Calculated properties

Compound	Symmetry	Case	Functional	Result
Sr2PdZnAl6	R-3	-	r2SCAN	formation energy relative to the convex hull 93 meV atom⁻¹; crystal binding energy relative to isolated atoms 3.43 eV atom⁻¹; DOS at the Fermi level 0.20 per eV per atom; band value of the electronic specific heat coefficient 4.8 mJ/(mol K²); density 3.87 g/cm3
Cu₃AuIn₈	Pm3̄m	-	r2SCAN	Cp(300 K) 304.7 J/(mol K); S at 298.15 K 519.4 J/(mol K)
Rh₄CuAl₃	Pmmm	-	r2SCAN	formation energy relative to the convex hull 15 meV atom⁻¹; crystal binding energy relative to isolated atoms 5.46 eV atom⁻¹; DOS at the Fermi level 0.43 per eV per atom; band value of the electronic specific heat coefficient 8.00 mJ/(mol K²); density 8.85 g/cm3
MgSb₂S₄	C2/m	-	r2SCAN+rVV10	molar heat capacity at constant volume at 50 K 44.8 J/(mol K); molar heat capacity at constant volume at 100 K 97.3 J/(mol K); molar heat capacity at constant volume at 200 K 145.6 J/(mol K); molar heat capacity at constant volume at 298 K 160.3 J/(mol K); molar heat capacity at constant volume at 600 K 170.8 J/(mol K); molar heat capacity at constant volume at 1000 K 172.9 J/(mol K)
HfAsS	Immm	-	r2SCAN	formation energy relative to the convex hull 0.0 meV atom⁻¹; crystal binding energy relative to isolated atoms 5.40 eV atom⁻¹; DOS at the Fermi level 0.17 per eV per atom; band value of the electronic specific heat coefficient 1.20 mJ/(mol K²); density 8.36 g/cm3; formation enthalpy with spin-orbit coupling -1.339 eV atom⁻¹
NbBSe	R-3m	+0.75% uniaxial strain along [1-100]	PBEsol+DMFT	Sommerfeld coefficient γ 1.818 mJ/(mol K²)
AuSbTe	P2₁/c	-	r2SCAN+rVV10	formation energy relative to the convex hull 39 meV atom⁻¹; crystal binding energy relative to isolated atoms 3.12 eV atom⁻¹; DOS at the Fermi level 0.018 per eV per atom; band value of the electronic specific heat coefficient 0.12 mJ/(mol K²); density 8.45 g/cm3; formation enthalpy with spin-orbit coupling -0.075 eV atom⁻¹
Na2PaPuSe4	P2/m	-	r2SCAN+rVV10	formation energy relative to the convex hull 24 meV atom⁻¹; crystal binding energy relative to isolated atoms 4.59 eV atom⁻¹; DOS at the Fermi level 0.41 per eV per atom; band value of the electronic specific heat coefficient 7.68 mJ/(mol K²); density 6.66 g/cm3; formation enthalpy with spin-orbit coupling -1.625 eV atom⁻¹